Calculated properties

According to PET-OMat-S (machine-learned potential), Y2WMo in P4mm has an elastic constant C44 of 22.67 GPa, a Poisson's ratio (Hill average) of 0.303, a longitudinal speed of sound in a polycrystal of 3.809 km/s, a transverse speed of sound in a polycrystal of 2.024 km/s and an elastic Debye temperature of 236.2 K.